Calculated properties

r²SCAN run on hexagonal TiV₂B₆ (P6/mmm) finished: hull distance = 6 meV/atom, E_coh = 6.57 eV atom⁻¹, N(E_F) = 0.32 per eV per atom, unenhanced Sommerfeld coefficient γ = 6.75 mJ/(mol K²), crystallographic density D_x = 4.95 g/cm3
GGA-PBEsol run on InGa2Al2P5 (Imm2) finished: lowest zone-centre optic mode frequency (negative when imaginary) = 66.40 1/cm, mean clamped-ion dielectric constant = 9.760, average linear CTE at 300 K = 3.590 ppm/K, heat-capacity-weighted average of the mode Grüneisen parameters at 300 K = 0.518, Cp (300 K) = 215.5 J/(mol K), S(298.15 K) = 258.4 J/(mol K)
r²SCAN run on orthorhombic CoNiSi (Pnma) finished: S_vib at 50 K = 3.0 J/(mol K), S_vib at 100 K = 16.2 J/(mol K), S_vib at 200 K = 47.4 J/(mol K), S_vib at 298 K = 72.0 J/(mol K), S_vib at 600 K = 120.6 J/(mol K), S_vib at 1000 K = 158.1 J/(mol K)
r²SCAN run on rhombohedral NaVSe₂ (R3̄m) finished: S_vib at 50 K = 13.2 J/(mol K), S_vib at 100 K = 47.2 J/(mol K), S_vib at 200 K = 102.8 J/(mol K), S_vib at 298 K = 140.0 J/(mol K), S_vib at 600 K = 208.0 J/(mol K), S_vib at 1000 K = 258.4 J/(mol K)
PBEsol+DMFT run on tetragonal Ti₂TaVN₂ (P4mm), biaxially strained by -1% in the (100) plane finished: electronic specific heat coefficient C_el/T = 9.462 mJ/(mol K²)
r²SCAN run on orthorhombic Sc₂PtCuAl₄ (Amm2) finished: hull distance = 0.0 meV/atom, E_coh = 4.77 eV atom⁻¹, N(E_F) = 0.28 per eV per atom, unenhanced Sommerfeld coefficient γ = 5.28 mJ/(mol K²), crystallographic density D_x = 5.65 g/cm3, formation enthalpy with spin-orbit coupling = -0.771 eV atom⁻¹
r²SCAN run on monoclinic La₃Pt₂Sn₄ (C2/m) finished: hull distance = 52 meV/atom, E_coh = 4.99 eV atom⁻¹, N(E_F) = 0.59 per eV per atom, unenhanced Sommerfeld coefficient γ = 12.51 mJ/(mol K²), crystallographic density D_x = 8.92 g/cm3, formation enthalpy with spin-orbit coupling = -0.962 eV atom⁻¹
r²SCAN run on RhNb4S8 (P63/mmc) finished: hull distance = 0.0 meV/atom, E_coh = 5.43 eV atom⁻¹, N(E_F) = 0.33 per eV per atom, unenhanced Sommerfeld coefficient γ = 10.1 mJ/(mol K²), crystallographic density D_x = 5.23 g/cm3
r2SCAN+rVV10 run on monoclinic Mn₂TiSe₆ (C2/m) finished: hull distance = 17 meV/atom, E_coh = 3.99 eV atom⁻¹, N(E_F) = 0.10 per eV per atom, unenhanced Sommerfeld coefficient γ = 2.07 mJ/(mol K²), crystallographic density D_x = 5.32 g/cm3
r2SCAN+rVV10 run on orthorhombic K₃NbS₄ (Pnma) finished: S_vib at 50 K = 44.0 J/(mol K), S_vib at 100 K = 116.8 J/(mol K), S_vib at 200 K = 222.4 J/(mol K), S_vib at 298 K = 293.6 J/(mol K), S_vib at 600 K = 427.2 J/(mol K), S_vib at 1000 K = 528.0 J/(mol K)
r²SCAN run on orthorhombic perovskite PrRhO₃ finished: C_v(50 K) = 15.5 J/(mol K), C_v(100 K) = 42.0 J/(mol K), C_v(200 K) = 79.5 J/(mol K), C_v(298 K) = 99.0 J/(mol K), C_v(600 K) = 117.0 J/(mol K), C_v(1000 K) = 122.0 J/(mol K)
r²SCAN run on orthorhombic Fe₅Pt (Cmmm) finished: hull distance = 27 meV/atom, E_coh = 4.97 eV atom⁻¹, N(E_F) = 0.46 per eV per atom, unenhanced Sommerfeld coefficient γ = 6.60 mJ/(mol K²), crystallographic density D_x = 10.43 g/cm3, formation enthalpy with spin-orbit coupling = -0.132 eV atom⁻¹
PBEsol+DMFT run on tetragonal Ni₄S (I4̄2m), at the lattice parameters of Pd₄S finished: electronic specific heat coefficient C_el/T = 116.90 mJ/(mol K²)
r²SCAN run on monoclinic Sr₃AgIn₃ (C2/m) finished: hull distance = 37 meV/atom, E_coh = 2.69 eV atom⁻¹, N(E_F) = 0.63 per eV per atom, unenhanced Sommerfeld coefficient γ = 10.29 mJ/(mol K²), crystallographic density D_x = 5.26 g/cm3
r2SCAN+rVV10 run on orthorhombic Sc₅Sb₄Te (Immm) finished: hull distance = 5 meV/atom, E_coh = 4.67 eV atom⁻¹, N(E_F) = 0.25 per eV per atom, unenhanced Sommerfeld coefficient γ = 6.0 mJ/(mol K²), crystallographic density D_x = 5.55 g/cm3, formation enthalpy with spin-orbit coupling = -1.193 eV atom⁻¹
r²SCAN run on olivine-type CaYGaO₄ finished: S_vib at 50 K = 7.0 J/(mol K), S_vib at 100 K = 30.1 J/(mol K), S_vib at 200 K = 87.5 J/(mol K), S_vib at 298 K = 137.2 J/(mol K), S_vib at 600 K = 243.6 J/(mol K), S_vib at 1000 K = 329.7 J/(mol K)